- Bi2Ge2S5 (P-3m1): HSE06 calculated least direct gap 0.93 eV
- Rb2CdGeBr6 (R-3): HSE06 calculated least direct gap 2.96 eV, calculated band gap with spin-orbit coupling 2.17 eV
- Tc2Br3F3 (P2/c): HSE06 calculated least direct gap 2.54 eV
- MnAl4As4Se (R3m): HSE06 calculated least direct gap 2.01 eV, density 3.84 g/cm³, energy above competing phases 22 meV/atom